Computed values

Calculations on ZnRuO4 [Cmmm] with a learned potential, on slabs that it relaxed and DFT didn't yield an area-weighted surface energy of the Wulff shape (MLIP-relaxed slabs, no DFT relaxation) of 0.89 J m-2, a relative area of the predominant {hkl} family on the equilibrium crystal shape (ECS), from MLIP-optimized slabs without DFT reoptimization of 37.7 %, an equilibrium morphology flatness from MLFF-optimised slabs without DFT re-optimisation of 1.2, an elongation of the Wulff polyhedron based on surface slabs relaxed by a machine-learned force field instead of DFT of 1.2 and an ECS sphericity from MLFF-relaxed slabs without DFT relaxation of 0.94.
Calculations on Sr4LiB3N6 [Im-3m, #229] with a learned potential, on slabs that it relaxed and DFT didn't yield an area-weighted surface energy of the Wulff shape (MLIP-relaxed slabs, no DFT relaxation) of 1.24 J m-2, a relative area of the predominant {hkl} family on the equilibrium crystal shape (ECS), from MLIP-optimized slabs without DFT reoptimization of 84 %, an equilibrium morphology flatness from MLFF-optimised slabs without DFT re-optimisation of 1, an elongation of the Wulff polyhedron based on surface slabs relaxed by a machine-learned force field instead of DFT of 1 and an ECS sphericity from MLFF-relaxed slabs without DFT relaxation of 0.98.